| Crystal | Symmetry | Method | Result |
|---|---|---|---|
| ScV3O9 | C2/c | r²SCAN+rVV10 | volume of the unit cell 831.5 Å³; number of formula units Z 4 |
| hexagonal intermetallic Zr3OsGa5 | No. 189 | GGA-PBEsol | volume of the unit cell 154.2 Å³; number of atoms in the cell 9 |
| TaMoS3 | P6322 | r²SCAN | volume of the unit cell (20 atoms) 346.6 Å³ |
| anatase (titanium dioxide) | - | optB88-vdW | volume of the unit cell 139.3 Å³; number of atoms in the cell 12 |
| Cd3SeTe2 | Cm | r²SCAN | volume of the unit cell 793.3 Å³; number of atoms in the cell 24 |
| tetragonal intermetallic Ta2VRh | No. 123 | OFR2 | volume of the unit cell (Z = 1) 61.91 Å³ |
| Bi3Ta2N3O4 | I-4m2 | MACE-MPA-0 (machine-learned potential) | volume of the unit cell 337.1 Å³; number of formula units Z 2 |
| orthorhombic Pb2Si2Ge3C | No. 42 | MACE-MPA-0 (machine-learned potential) | volume of the unit cell (32 atoms) 726.9 Å³ |
| trigonal aluminum tungsten oxide Al5WO9 | No. 147 | r²SCAN | volume of the unit cell 266.4 Å³; number of atoms in the cell 30; volume per atom 8.880 Å³ |
| HfPo | Fm-3m | r²SCAN | volume of the unit cell 216.6 Å³; number of atoms in the cell 8; volume per atom 27.08 Å³ |
| trigonal MgPb5Se2Te4 | No. 156 | r²SCAN | volume of the unit cell 467.2 Å³; number of atoms in the cell 12 |
| monoclinic intermetallic Zr2Fe2Ga | No. 12 | GGA-PBEsol | volume of the unit cell 155.7 Å³; number of atoms in the cell 10 |
| monoclinic sodium thallium silver oxide Na3TlAg2O6 | No. 12 | r²SCAN+rVV10 | volume of the unit cell (Z = 2) 307.4 Å³ |
| rhombohedral cadmium magnesium zinc oxide CdMgZn4O6 | No. 146 | MACE-MPA-0 (machine-learned potential) | volume of the unit cell (hexagonal axes) 469.0 Å³; number of atoms in the cell 36 |
| HfSnS4 | P-4m2 | PET-MAD-S 1.6 (machine-learned potential) | volume of the unit cell (Z = 1) 131.0 Å³ |
| cubic intermetallic LiZrPdTl | No. 215 | mBEEF | volume of the unit cell (16 atoms) 282.1 Å³ |
| trigonal Ta2MoSe4Te2 | No. 156 | rVV10 | volume of the unit cell (Z = 1) 222.4 Å³ |
| monoclinic magnesium cadmium zinc sulfide MgCd2Zn3S6 | No. 8 | GGA-PBEsol | volume of the unit cell 516.0 Å³; number of formula units Z 2; volume per atom 21.50 Å³ |
| monoclinic strontium palladium germanide Sr2Pd3Ge2 | No. 12 | r²SCAN | volume of the unit cell 306.7 Å³; number of formula units Z 2 |
| KHgP3O9 | P212121 | r²SCAN | volume of the unit cell (Z = 4) 786.2 Å³ |
| trigonal AcCuSO6 | No. 149 | GGA-PBEsol | volume of the unit cell (Z = 1) 108.9 Å³ |
| tetragonal radium platinum phosphide RaPt2P | No. 129 | r²SCAN+rVV10 | volume of the unit cell (8 atoms) 187.8 Å³ |
| trigonal MgCd3Se2Te2 | No. 156 | WC | volume of the unit cell 246.2 Å³; number of formula units Z 1; volume per atom 30.78 Å³ |
| Hf2GaO | Cm | HISS | volume of the unit cell (Z = 2) 122.3 Å³ |